RhTaO4 (rhodium tantalum oxide) in I41md, (101) face, terminated by a half-occupied layer of Rh over O
functional: r²SCAN
vacuum work function: 5.64 eV

defect chalcopyrite cadmium gallium sulfide in I-4
functional: r²SCAN
Fröhlich coupling constant α for electrons: 0.705
electron polaron binding energy E_p: 25 meV
electron polaron effective mass: 0.27 m_e
hole Fröhlich coupling constant: 1.83
binding energy of the hole polaron: 67 meV

Rb2CdSnCl6 (rubidium cadmium tin chloride) in R-3
functional: HSE06
heat of formation: -1.54 eV/atom

chalcopyrite BeSnAs2
functional: vdW-DF2
computed band gap: 0.44 eV

Mn5Si3 (manganese silicide) in I4/mcm
functional: r²SCAN
Mn 3d contribution to N(E_F) in states per eV per Mn atom: 0.58
Si 3p contribution to N(E_F) in states per eV per Si atom: 0.16

intermetallic Ba2Al3Sn in Pmm2, in the unit cell of Ba2Ga3Sn
functional: HSE06
computed band gap: 0.00 eV

LiNiGeO4 in Imma
functional: r²SCAN+U
Ni 3d PDOS per atom integrated over occupied states: 8.1
occupied Ni 3d band center relative to the valence band maximum: -3.68 eV
Ge 4s PDOS per atom integrated over occupied states: 0.6
occupied Ge 4s band center relative to the valence band maximum: -8.04 eV
Ge 4p PDOS per atom integrated over occupied states: 0.9
occupied Ge 4p band center relative to the valence band maximum: -5.21 eV

Ca2Mn3O8 in C2/m
functional: r²SCAN
mass per unit volume: 4.16 g/cm3
energy above the lowest-energy combination of other phases: -43 meV atom⁻¹
energy of cohesion: 5.34 eV/atom